DFT results

GGA-PBEsol predicts that ordered AlP0.5As0.5 [P-4m2, No. 115] (+1% isotropic strain within the (001) plane) has a strain normal to the (001) plane of -1.032 %.

GGA-PBEsol gives sphalerite zinc telluride (+0.5% isotropic strain within the (001) plane) (remark: doubtful) a strain normal to the (001) plane of -0.581 %.

GGA-PBEsol predicts that LaAlGe (lanthanum aluminum germanide) [I41md, No. 109] (+3.6% isotropic strain within the (001) plane) has a strain normal to the (001) plane of -2.085 %.